Sr3CaO4 in Cmmm, Sr vacancy, site 2a at 0 0 0 by r2SCAN with HSE06 band edges (remark: further charges may be stable) → number of unpaired electrons in the -1 charge state 1, number of unpaired electrons in the -2 charge state 0.00
triclinic PZT 75/25 in P1, Pb antisite on the Zr site (Pb<sub>Zr</sub>), site 1a at 0.64 0.69 0.88 by r2SCAN with HSE06 band edges → number of unpaired electrons in the +1 charge state 1, number of unpaired electrons in the 0 charge state 0.00, number of unpaired electrons in the -2 charge state 0.00